Calculated properties

We ran r2SCAN meta-GGA on Ru<sub>4</sub>Zr<sub>5</sub>Sc (P4/mmm) and found that its net magnetic moment is 2.58 μB per formula unit. We ran r2SCAN meta-GGA on AlMoFe<sub>2</sub> (Fm-3m) and found that its net magnetic moment is 0.00 μB per formula unit. We ran HSE06+D3(BJ) on Pt<sub>2</sub>VSe<sub>3</sub>Te<sub>3</sub> (P3m1) (remark: another spin order may be lower) and found that its net magnetic moment is 1.74 μB per formula unit. When MgBa<sub>3</sub>S<sub>3</sub>Br<sub>2</sub> (P6<sub>3</sub>/mcm) is calculated with r2SCAN meta-GGA, the net magnetic moment is 0.00 μB per formula unit.